Calculations on MnVO₄ in Pmc2₁ with GGA-PBEsol yield a volume of the conventional unit cell (12 atoms) of 123.5 Å³.

Calculations on AlGe₂Bi in I-42d with r2SCAN+rVV10 yield a volume of the conventional unit cell (Z = 4) of 441.0 Å³ and a volume per atom of 27.56 Å³.